Computed values

Q: What does r2SCAN give for ZrTa2WOs2 in P4/mmm?
A: The volume of the unit cell is 100.5 Å³, the number of formula units Z is 1 and the volume per atom is 16.75 Å³.